Simulation summary

crystal  space group  functional  result
BaAcTcN₄  #11  r2SCAN + SOC  spin-orbit-induced spin splitting in the valence band 0.00 meV; spin-splitting coefficient α_VB 0.00 eV Å; SOC-induced conduction-band spin splitting 0.00 meV; conduction band spin splitting parameter α_c 0.00 eV Å
FrH₂Cl  #59  r2SCAN + SOC  spin-orbit-induced spin splitting in the valence band 0.00 meV; spin-splitting coefficient α_VB 0.00 eV Å; SOC-induced conduction-band spin splitting 0.00 meV; conduction band spin splitting parameter α_c 0.00 eV Å
Ca₂PbSe₃  #71  r2SCAN + SOC  spin-orbit-induced spin splitting in the valence band 0.00 meV; spin-splitting coefficient α_VB 0.00 eV Å; SOC-induced conduction-band spin splitting 0.00 meV; conduction band spin splitting parameter α_c 0.00 eV Å
C₂₈H₂₈Br₂N₄O₁₀Zn  #2  r2SCAN + SOC  spin-orbit-induced spin splitting in the valence band 0.00 meV; spin-splitting coefficient α_VB 0.00 eV Å; SOC-induced conduction-band spin splitting 0.00 meV; conduction band spin splitting parameter α_c 0.00 eV Å
LaGaF  #166  r2SCAN + SOC  spin-orbit-induced spin splitting in the valence band 0.00 meV; spin-splitting coefficient α_VB 0.00 eV Å; SOC-induced conduction-band spin splitting 0.00 meV; conduction band spin splitting parameter α_c 0.00 eV Å
C₂₁H₂₈Cl₆O₃  #1  r2SCAN + SOC  spin-orbit-induced spin splitting in the valence band 0.00 meV; SOC-induced conduction-band spin splitting 1 meV
TlAlSiO₄  #62  r2SCAN + SOC  spin-orbit-induced spin splitting in the valence band 0.00 meV; spin-splitting coefficient α_VB 0.00 eV Å; SOC-induced conduction-band spin splitting 0.00 meV; conduction band spin splitting parameter α_c 0.00 eV Å
pseudowollastonite-type BaGeO₃  -  r2SCAN + SOC  spin-orbit-induced spin splitting in the valence band 0.00 meV; spin-splitting coefficient α_VB 0.00 eV Å; SOC-induced conduction-band spin splitting 0.00 meV; conduction band spin splitting parameter α_c 0.00 eV Å
RbBi₂(SeO₃)F₅  #14  r2SCAN + SOC  spin-orbit-induced spin splitting in the valence band 0.00 meV; spin-splitting coefficient α_VB 0.00 eV Å; SOC-induced conduction-band spin splitting 0.00 meV; conduction band spin splitting parameter α_c 0.00 eV Å
C36H30N4  P-1  r2SCAN + SOC  spin-orbit-induced spin splitting in the valence band 0.00 meV; spin-splitting coefficient α_VB 0.00 eV Å; SOC-induced conduction-band spin splitting 0.00 meV; conduction band spin splitting parameter α_c 0.00 eV Å
C8H8N6O3  P-1  r2SCAN + SOC  spin-orbit-induced spin splitting in the valence band 0.00 meV; spin-splitting coefficient α_VB 0.00 eV Å; SOC-induced conduction-band spin splitting 0.00 meV; conduction band spin splitting parameter α_c 0.00 eV Å
KAlGe₃O₈  #8  r2SCAN + SOC  spin-orbit-induced spin splitting in the valence band 0.00 meV; SOC-induced conduction-band spin splitting 0.00 meV